{"compound": "Rb2Ce2MgSe6", "space_group": "C2/m, monoclinic", "method": "r2SCAN+rVV10", "energy above the hull (EAH) [meV atom⁻¹]": 68, "cohesive energy [eV per atom]": 4.26, "density ρ [g/cm^3]": 4.42}
{"compound": "SmCo2Ge2", "space_group": "I4/mmm, tetragonal", "method": "r2SCAN meta-GGA", "remark": "4f moments left out", "volume scaling exponent of the magnetic moment": 2.90, "hydrostatic bulk modulus [GPa]": 117}
{"compound": "SbAs3Se6", "space_group": "P21/m, monoclinic", "method": "HSE06 hybrid DFT", "calculated minimum direct band gap [eV]": 1.08, "calculated band gap with SOC [eV]": 0.92}
{"compound": "BaIrGa2", "space_group": "Cmcm", "method": "r2SCAN meta-GGA", "single-crystal elastic constant C44 [GPa]": 26.4, "single-crystal elastic constant C55 [GPa]": 52.5, "single-crystal elastic constant C66 [GPa]": 14.9}
{"compound": "mixed-valence perovskite CsAuBr3", "system": "CB electrons", "method": "HSE06 + spin-orbit coupling", "S (600 K, doping 1e+18 cm⁻³) [μV K⁻¹]": -560, "S (600 K, doping 1e+19 cm⁻³) [μV K⁻¹]": -370, "S (600 K, doping 1e+20 cm⁻³) [μV K⁻¹]": -175, "S (600 K, doping 1e+21 cm⁻³) [μV K⁻¹]": -36}
{"compound": "Ba2ZnO3", "space_group": "C2/c, monoclinic", "system": "hole-type charge carriers", "method": "HSE06 + spin-orbit coupling", "S (900 K, doping 1e+18 cm⁻³) [μV K⁻¹]": 797, "S (900 K, doping 1e+19 cm⁻³) [μV K⁻¹]": 598, "S (900 K, doping 1e+20 cm⁻³) [μV K⁻¹]": 400, "S (900 K, doping 1e+21 cm⁻³) [μV K⁻¹]": 201}
{"compound": "B4N3P", "space_group": "Cm, monoclinic", "method": "PET-MAD-S 1.6 (machine-learned potential)", "ΔHf [eV per atom]": -0.7}
{"compound": "scandium oxysulfide", "space_group": "P63/mmc, hexagonal", "system": "at a temperature of 600 K", "method": "r2SCAN meta-GGA", "50% quantile of the κL-weighted phonon frequency distribution [cm^-1]": 137, "90% quantile of the κL-weighted phonon frequency distribution [cm^-1]": 294}